First-principles data

## monoclinic SrAu₂(SO₄)₄ [C2/m, #12]
r2SCAN meta-GGA results
hole mass along the b-axis: 3.6 m0

## orthorhombic Mn₃FeIr₄ [Pmmm, #47]
r2SCAN meta-GGA results
unscreened free-electron (Drude) plasma energy: 4.54 eV
lowest principal unscreened plasma frequency: 4.00 eV
αs (opaque sample): 36 %
daylight transmittance of a 10 nm film: 8 %
spectral width of the hyperbolic regime: 0.00 eV
absorptive part ε2 of the interband dielectric function averaged from 800 to 2500 nm: 36